Calculated properties

Crystal & Symmetry & System & Functional & Thermopower at 300 K for a doping level of 1e+18 cm⁻³ [μV/K] & Thermopower at 300 K for a doping level of 1e+19 cm⁻³ [μV/K] & Thermopower at 300 K for a doping level of 1e+20 cm⁻³ [μV/K] & Thermopower at 300 K for a doping level of 1e+21 cm⁻³ [μV/K] \\
\hline
tetragonal ordered MgTe₀.₂₅Se₀.₅S₀.₂₅ & P4̄m2 & hole transport & r2SCAN + SOC & 657 & 459 & 263 & 82 \\